Simulation summary

We ran DFT (r2SCAN) on a neutral Cu monovacancy (V_Cu) in tetragonal CuGa2AsTe2 (I-4m2) and found that its net magnetic moment of the vacancy supercell relative to the pristine supercell is 0.00 Bohr magnetons.
When a neutral vanadium monovacancy (v_V) in monoclinic VP2O6 (C2/c) is calculated with r2SCAN+U, the net magnetic moment of the vacancy supercell relative to the pristine supercell is 1.23 Bohr magnetons.
When a neutral Er monovacancy (V_Er) in orthorhombic Er2RhSi3 (Fddd) is calculated with r2SCAN+rVV10 (remark: 4f moments left out), the net magnetic moment of the vacancy supercell relative to the pristine supercell is 0.00 Bohr magnetons.
When a neutral O monovacancy (V_O) in monoclinic CuMg2IrO6 (P2_1/c) is calculated with DFT (r2SCAN), the net magnetic moment of the vacancy supercell relative to the pristine supercell is 0.67 Bohr magnetons.
When a neutral Pt vacancy in Pt3In2 (Pmma) is calculated with DFT (r2SCAN), the net magnetic moment of the vacancy supercell relative to the pristine supercell is 0.00 Bohr magnetons.
We ran DFT (r2SCAN) on a neutral O vacancy in Pb3HgRu4O14 (Pmna) and found that its net magnetic moment of the vacancy supercell relative to the pristine supercell is -0.64 Bohr magnetons.
When a neutral Ca monovacancy (V_Ca) in monoclinic Ca2Pt2Ga (C2/c) is calculated with DFT-LDA, the net magnetic moment of the vacancy supercell relative to the pristine supercell is 0.00 Bohr magnetons.
We ran DFT (r2SCAN) on a neutral O vacancy in SmHO (F-43m) (remark: 4f moments left out) and found that its net magnetic moment of the vacancy supercell relative to the pristine supercell is 0.00 Bohr magnetons.